Calculated properties

Within r2SCAN's bands fitted to HSE06's (with spin-orbit coupling), ordered CdTe0.8S0.2 (R3m, no. 160) is found to have a HSE06+SOC band gap of the bands used of 0.83 eV.
Within r2SCAN's bands fitted to HSE06's (with spin-orbit coupling), AgSbTeO6 (P-31c, no. 163) is found to have a HSE06+SOC band gap of the bands used of 1.88 eV.
Within r2SCAN's bands fitted to HSE06's (with spin-orbit coupling), ZnInGaO4 (Imma) (temperature: 300, bands: hse06, carriers: electrons, doping: 19) is found to have a HSE06+SOC band gap of the bands used of 3.38 eV.
Within r2SCAN's bands fitted to HSE06's (with spin-orbit coupling), CdGaSbS (Pmn21, no. 31) (temperature: 900, bands: hse06, carriers: electrons, doping: 19) is found to have a HSE06+SOC band gap of the bands used of 0.92 eV.
Within r2SCAN's bands fitted to HSE06's (with spin-orbit coupling), CaCd2Te3 (Cc, no. 9) is found to have a HSE06+SOC band gap of the bands used of 2.06 eV.
chalcopyrite MgSnSb2 (temperature: 600, bands: hse06, carriers: holes, doping: 19) was studied in r2SCAN's bands fitted to HSE06's (with spin-orbit coupling), where its HSE06+SOC band gap of the bands used equals 0.85 eV.
Within r2SCAN's bands fitted to HSE06's (with spin-orbit coupling), Ga2Te5 (Cmc21) (temperature: 600, bands: hse06, carriers: holes, doping: 19) is found to have a HSE06+SOC band gap of the bands used of 1.12 eV.
ordered AgIn0.5Al0.5O2 (P-3m1, no. 164) was studied in r2SCAN's bands fitted to HSE06's (with spin-orbit coupling), where its HSE06+SOC band gap of the bands used equals 2.03 eV.
Within r2SCAN's bands fitted to HSE06's (with spin-orbit coupling), CuIn5Se4S4 (C2) (temperature: 600, bands: hse06, carriers: electrons, doping: 19) is found to have a HSE06+SOC band gap of the bands used of 1.52 eV.
CuGa3As2Te2 (P-4m2) was studied in r2SCAN's bands fitted to HSE06's (with spin-orbit coupling), where its HSE06+SOC band gap of the bands used equals 0.72 eV.
InSb3Se6 (R3m, no. 160) was studied in r2SCAN's bands fitted to HSE06's (with spin-orbit coupling), where its HSE06+SOC band gap of the bands used equals 0.22 eV.